Calculated properties

Q: What does r2SCAN+rVV10 give for AlGaS3 (space group Cmc21, no. 36) (at 300 K)?
A: The lattice thermal conductivity (a) is 12 W/(m K), the lattice thermal conductivity (b) is 1.7 W/(m K) and the lattice thermal conductivity (c) is 12 W/(m K).

Task: estimate the r2SCAN+U result for VYF7 (space group P21/c, no. 14) (at 300 K).
Answer: lattice thermal conductivity (a) 2.0 W/(m K), lattice thermal conductivity (b) 2.4 W/(m K) and lattice thermal conductivity (c) 2.3 W/(m K)